First-principles data

Within r2SCAN, Sc2TaNbGe2 (P-4m2) is found to have a 11 component of the elastic stiffness tensor in Voigt notation of 161 GPa, a 12 component of the elastic stiffness tensor in Voigt notation of 144 GPa, a 13 component of the elastic stiffness tensor in Voigt notation of 66.2 GPa, a 33 component of the elastic stiffness tensor in Voigt notation of 238 GPa, a 44 component of the elastic stiffness tensor in Voigt notation of 66.4 GPa and a 66 component of the elastic stiffness tensor in Voigt notation of 121 GPa.

Pd2CuS4 (Cmmm, #65) was studied in r2SCAN, where its imaginary part of the interband dielectric function at 0.5 eV equals 8.2, its imaginary part of the interband dielectric function at 0.75 eV equals 12, its imaginary part of the interband dielectric function at 1 eV equals 19, its imaginary part of the interband dielectric function at 1.25 eV equals 22, its imaginary part of the interband dielectric function at 1.5 eV equals 23 and its imaginary part of the interband dielectric function at 2 eV equals 23.

Within r2SCAN+rVV10, C9H10N2S2 (P-1, #2) is found to have a 2p-projected electron count per C site in the occupied bands of 2.8, a centre of gravity of the occupied C 2p states with respect to the top of the valence band of -5.13 eV, a 1s-projected electron count per H site in the occupied bands of 0.7, a centre of gravity of the occupied H 1s states with respect to the top of the valence band of -6.02 eV, a 2p-projected electron count per N site in the occupied bands of 3.2 and a centre of gravity of the occupied N 2p states with respect to the top of the valence band of -5.49 eV.

WN2 (Fd-3m, #227) was studied in HSE06 + SOC, where its 900 K conductivity-to-relaxation-time ratio (undoped) equals 0.0039 ×10¹⁸ per Ω m s.

La2CuSe4O12 (P21/c, #14) was studied in r2SCAN, where its magnetization M equals 0.00 μB/atom.

CrCu5Ga2 (P4/mmm) was studied in r2SCAN, where its density of states at the Fermi level equals 0.28 per eV per atom.

TiFeGa5 (P4/mmm) was studied in r2SCAN, where its average QTAIM charge of Ti equals 1.22 e, its average QTAIM charge of Fe equals -0.24 e and its average QTAIM charge of Ga equals -0.20 e.

A (10-10) slab of CeCs2Cl6 (P-3m1, #164) (CsCl termination above 2 Cl) was studied in r2SCAN+rVV10, where its scalar surface stress ½ Tr f (positive if tensile) equals -0.1 N/m.